Simulation summary

Formula & Symmetry & Theory & Remark & Result \\
\hline
orthorhombic CrCoIr$_2$ & Cmcm & DFT (r2SCAN) & - & unit cell volume (16 atoms) 209.6 Å³; volume per atom 13.10 Å³ \\
monoclinic Zn$_2$MnI$_6$ & P2/c & r2SCAN+U+rVV10 & - & unit cell volume (18 atoms) 661.7 Å³ \\
Hf13C8P3S3 & P3m1 & DFT (r2SCAN) & - & unit cell volume 407.7 Å³; number of formula units Z 1 \\
trigonal Sr$_3$MgTa$_2$O$_9$ & P$\bar{3}$m1 & DFT (r2SCAN) & - & unit cell volume 192.6 Å³; number of atoms in the cell 15 \\
BaMg2P2 & Fddd & DFT-PBEsol & - & unit cell volume (40 atoms) 995.5 Å³; volume per atom 24.89 Å³ \\
rhombohedral CdSnPSb & R3m & SevenNet-0 (machine-learned potential) & - & unit cell volume (hexagonal axes, 12 atoms) 370.2 Å³; volume per atom 30.85 Å³ \\
orthorhombic V$_3$C & Cmcm & DFT (r2SCAN) & - & unit cell volume (16 atoms) 171.5 Å³ \\
orthorhombic Ti$_2$BiAs$_3$ & Fmm2 & hybrid DFT (HSE06) & - & unit cell volume 440.6 Å³; number of formula units Z 4; volume per atom 18.36 Å³ \\
BaSnS3 & P21/c & r2SCAN+rVV10 & - & unit cell volume (Z = 8) 1162 Å³ \\
orthorhombic LuHf$_2$ZrN$_5$ & Cmc2$_1$ & DFT (r2SCAN) & - & unit cell volume 447.8 Å³; number of atoms in the cell 36; volume per atom 12.44 Å³ \\
hexagonal ordered Ge$_{0.5}$Si$_{0.5}$O$_2$ & P6$_3$ & rigid-ion Morse (force field) & doubtful & unit cell volume (12 atoms) 226.3 Å³; volume per atom 18.86 Å³ \\
monoclinic Ba$_2$SrIn$_2$As$_4$ & C2/m & DFT-PBEsol & - & unit cell volume 525.3 Å³; number of atoms in the cell 18 \\
trigonal Ti$_{19}$GeS$_{36}$ & P$\bar{3}$m1 & DFT (r2SCAN) & - & unit cell volume 1113 Å³; number of atoms in the cell 56 \\
orthorhombic Pd$_3$Ge & Pnma & DFT-PBEsol & - & unit cell volume 234.9 Å³; number of formula units Z 4 \\
orthorhombic Y$_4$AsSb$_2$Se & Cmmm & DFT (r2SCAN) & - & unit cell volume 436.7 Å³; number of atoms in the cell 16 \\
tetragonal BaPtPdIn$_2$ & P4/nmm & PET-MAD-S 1.6 (machine-learned potential) & - & unit cell volume 245.6 Å³; number of formula units Z 2 \\
monoclinic ZrTi$_2$Pt$_3$GeSi$_2$ & Cm & hybrid DFT (HSE06) & - & unit cell volume 316.9 Å³; number of formula units Z 2 \\
monoclinic Cu$_3$Ag & C2/m & PET-OMAD-S (machine-learned potential) & - & unit cell volume (8 atoms) 101.5 Å³ \\
monoclinic ScBiSe$_3$ & P2$_1$/m & DFT-PBEsol & - & unit cell volume 271.0 Å³; number of atoms in the cell 10 \\
hexagonal Tb$_2$ScNi$_6$Al$_9$ & P6/mmm & DFT (r2SCAN) & - & unit cell volume 277.2 Å³; number of atoms in the cell 18; volume per atom 15.40 Å³ \\
tetragonal Cs$_2$SnBr$_4$I$_2$ & I4/mmm & DFT-PBEsol & - & unit cell volume (18 atoms) 682.1 Å³ \\
HgZnSSe & P63mc & vdW-DF-C09 & - & unit cell volume (8 atoms) 195.5 Å³ \\
orthorhombic HfMoVN$_3$ & Imm2 & PET-OMat-S (machine-learned potential) & - & unit cell volume 125.0 Å³; number of formula units Z 2 \\
cubic Sr$_2$AuSb & Fm$\bar{3}$m & r2SCAN+rVV10 & - & unit cell volume (Z = 4) 480.8 Å³ \\
rhombohedral Na$_2$LiNpBr$_6$ & R3 & r2SCAN+U & - & unit cell volume (hexagonal axes, Z = 3) 910.8 Å³; volume per atom 30.36 Å³ \\
orthorhombic K$_4$HfCO$_6$ & Imm2 & DFT (r2SCAN) & - & unit cell volume (Z = 2) 421.4 Å³ \\
BaAlGa3O7 & P63 & DFT-PBEsol & - & unit cell volume (Z = 2) 297.8 Å³ \\
HfAs2 & P4/nmm & hybrid DFT (HSE06) & - & unit cell volume 112.4 Å³; number of atoms in the cell 6; volume per atom 18.74 Å³ \\
hexagonal Sc$_5$NiSi$_3$ & P6$_3$/mcm & DFT-PBE & - & unit cell volume (Z = 2) 332.3 Å³ \\
SrGa2In2 & Imm2 & DFT-PBE & - & unit cell volume 260.0 Å³; number of formula units Z 2; volume per atom 26.00 Å³ \\
monoclinic C$_8$H$_{18}$As$_2$O$_4$ & C2/m & r2SCAN+D3(BJ) & - & unit cell volume (Z = 2) 668.2 Å³ \\
monoclinic ordered Zn$_{0.5}$Cd$_{1.5}$As$_2$O$_7$ & C2 & HISS+SOC & - & unit cell volume (44 atoms) 575.9 Å³ \\